rhombohedral Sc₈P₃Te₄S [R-3m] was studied in r2SCAN, where its reflectance at 450 nm equals 29 %, its reflectance at 550 nm equals 31 %, its reflectance at 633 nm equals 36 % and its reflectance at 650 nm equals 37 %.
Within r2SCAN, orthorhombic TbPS [Pnma] is found to have a highest phonon frequency ω_max of 425 cm⁻¹, a mean phonon frequency of 213 cm⁻¹, a first-moment Debye temperature of 409 K, a maximum phonon gap width Δω_max of 41 cm⁻¹, a zero-point vibrational energy of 39.7 meV/atom and a specific heat c_v at 298 K of 0.304 kJ/(kg K).
Within HSE06, bismuth-site vanadium in orthorhombic bismuth selenide [Pnma] (site 4c at 0.34 0.25 0.96) is found to have an E(0/+) - E_VBM of 0.32 eV, an E_CBM - E(0/+) of 1.21 eV, an E(-/0) - E_VBM of 0.84 eV and an E_CBM - E(-/0) of 0.69 eV.
rhombohedral Hf₃Sb₂ [R-3m] was studied in r2SCAN+SOC, where its calculated band gap E_g equals 0.00 eV.
monoclinic Al₂GaBiSe₆ [C2/c] was studied in HSE06, where its calculated smallest direct gap equals 2.66 eV, its calculated energy gap including spin-orbit interaction equals 1.96 eV and its calculated spin-orbit-corrected direct band-gap energy equals 1.96 eV.
Within MACE-MPA-0 (machine-learned potential), Na3FeO4 [I4/mmm] (remark: not the ground state) is found to have a minimum optical phonon frequency ω_min at the Γ point (imaginary modes negative) of -151.8 cm⁻¹.
Within r2SCAN, tetragonal Ga₂ZrMg [P4/mmm] is found to have a ρλ product along the least favorable axis of 15.7 ×10⁻¹⁶ Ω m².
Within PBEsol, hexagonal Sn₃Co₂Zr₃ [P-62m] is found to have a formation energy from the elements of -0.50 eV per atom.
orthorhombic SnZn₂ [Imm2] was studied in r2SCAN, where its ε″ (interband, 0.5 eV) equals 100, its ε″ (interband, 0.75 eV) equals 93, its ε″ (interband, 1 eV) equals 65, its ε″ (interband, 1.25 eV) equals 67, its ε″ (interband, 1.5 eV) equals 47 and its ε″ (interband, 2 eV) equals 29.
TaIrRhIn [I-4m2] was studied in PBEsol, where its calculated band gap E_g equals 0.00 eV.
Within r2SCAN with HSE06 band edges, an arsenic vacancy in luzonite (Cu₃AsS₄) (in the growth that favours it most) (remark: further charges may be stable) is found to have a formation energy with the Fermi level at midgap of 1.49 eV.
Within r2SCAN, tetragonal Sn₂CaSr₂ [P4/mbm] is found to have a net spin moment with SOC of 0.39 μB per formula unit.
monoclinic Au₃Cu₄Pd₂ [C2/m] was studied in r2SCAN, where its ratio of absorption cross-section to particle volume for a small sphere suspended in water at wavelengths of 400 to 700 nm equals 23 μm²/μm³ and its ratio of absorption cross-section to particle volume for a small sphere suspended in water at wavelengths of 700 to 1350 nm equals 5.2 μm²/μm³.
Within r2SCAN, orthorhombic In₂Pd₂Zr [Pmmn] is found to have an ε″ (interband, 3 eV) of 13 and an ε″ (interband, 5 eV) of 8.6.
tetragonal HfS (hafnium monosulfide) [I4₁md] was studied in r2SCAN, where its F_vib(50 K) equals 42 meV/atom, its F_vib(100 K) equals 40 meV/atom, its F_vib(200 K) equals 26 meV/atom, its F_vib(298 K) equals 3 meV/atom, its F_vib(600 K) equals -109 meV/atom and its F_vib(1000 K) equals -316 meV/atom.
Within r2SCAN, hexagonal Au₄Zr₃Ge₂ [P-62m] is found to have a dip position in the reflection spectrum of 690 nm and a dip reflectivity R_dip of 47 %.
A defect pair of magnesium-site scandium and magnesium-site titanium in cubic MgO (magnesium oxide) [Fm-3m] was studied in PBE0, where its complex binding energy ((Sc_Mg-Ti_Mg)³⁺ formed from Sc_Mg⁺ + Ti_Mg²⁺, positive = bound) equals -0.89 eV, its complex binding energy ((Sc_Mg-Ti_Mg)²⁺ formed from Sc_Mg⁺ + Ti_Mg⁺, positive = bound) equals -0.41 eV, its complex binding energy ((Sc_Mg-Ti_Mg)⁺ formed from Sc_Mg⁺ + Ti_Mg⁰, positive = bound) equals 0.21 eV and its complex binding energy ((Sc_Mg-Ti_Mg)⁰ formed from Sc_Mg⁰ + Ti_Mg⁰, positive = bound) equals 0.80 eV.
Iodine-site sulfur (site 2 of 4) in triclinic RaI₄ [P-1] (1 in 24) was studied in r2SCAN, where its calculated largest eigenvalue gap in the neighborhood of the Fermi level equals 1.238 eV and its calculated gap between the highest occupied and lowest unoccupied levels equals 0.534 eV.
Within r2SCAN+rVV10, cubic IrTlCs₂Cl₆ [Fm-3m] is found to have an Ir 5d-band center vs. VBM (occupied states) of -1.97 eV, an occupation n_3p per Cl atom of 5.5 and a Cl 3p-band center vs. VBM (occupied states) of -2.92 eV.
triclinic CoP₂O₇ [P-1] was studied in r2SCAN+U, where its effective electron mass in the a direction equals 4.4 m0.
Within r2SCAN, P on N's site next to a vacancy of Ga in wurtzite GaN [P63mc] (remark: P_N–v_Ga can rearrange into a lower defect) is found to have a complex binding energy ((P_N-V_Ga)⁻ formed from P_N⁰ + V_Ga⁻, positive = bound) of 2.36 eV, a complex binding energy ((P_N-V_Ga)²⁻ formed from P_N⁰ + V_Ga²⁻, positive = bound) of 1.93 eV and a complex binding energy ((P_N-V_Ga)³⁻ formed from P_N⁰ + V_Ga³⁻, positive = bound) of 1.20 eV.
Interstitial Tm in LaTmO3 [Pnma] was studied in r2SCAN with HSE06 band edges, where its number of unpaired non-4f electrons (q = +3) equals 0.00, its number of unpaired non-4f electrons (q = +2) equals 1 and its number of unpaired non-4f electrons (q = 0) equals 1.
W(110) (Im-3m) on top of Nb₄O₅(100) (P4₂/nmc) was studied in r2SCAN+rVV10, where its W_sep equals 4.00 J/m2, its shortest film–substrate distance equals 2.03 Å and its contact potential difference V_CPD equals 0.822 eV.
CsIF4 [I4/mcm] was studied in r2SCAN, where its average Bader charge of Cs equals 0.95 e, its average Bader charge of I equals 1.90 e and its average Bader charge of F equals -0.71 e.